Simulation summary

Task: estimate the r2SCAN+rVV10 result for the rhombohedral MoS2(0001)/orthorhombic P(010) interface.
Answer: work of separation 0.35 J/m², shortest distance across 3.39 Å and interface dipole 0.12 eV

Task: estimate the DFT-r2SCAN result for Sr2InSi2 in Cmmm.
Answer: mean Bader basin volume (Sr) 20.4 Å³, mean Bader basin volume (In) 40.6 Å³ and mean Bader basin volume (Si) 27.6 Å³

Task: estimate the DFT-r2SCAN result for TiW3 (01-15) in R-3m.
Answer: surface energy 3.28 J/m2

Q: What does SOGGA give for NiPtPd4Tl2 in Cmmm?
A: The volume is 15.5 Å³/atom.

Q: What does DFT-r2SCAN give for the (110) surface of BaIrO2 in Cmcm?
A: The adsorption energy of H2O by r2SCAN is -0.98 eV, the adsorption energy of NH3 by r2SCAN is -0.67 eV and the adsorption energy of H2O less that of NH3 by r2SCAN is -0.311 eV.

Task: estimate the r2SCAN+rVV10 result for the cubic Nb3Ge(111)/cubic Sr3SnO(111) interface, fit 3.
Answer: work of separation 2.38 J/m², shortest distance across 3.03 Å and contact potential 0.998 eV

Task: estimate the DFT-r2SCAN result for a crystalline HfMoC2 gate electrode on amorphous ZrO2, with 4.5 O/nm² at the interface (remark: a learned potential made the glass; this method failed its lab check).
Answer: effective work function 3.638 eV

Q: What does MACE-MPA-0 (machine-learned potential) give for Y2CuZnAs2O2 in P-4m2?
A: The energy of formation is -1.83 eV/atom.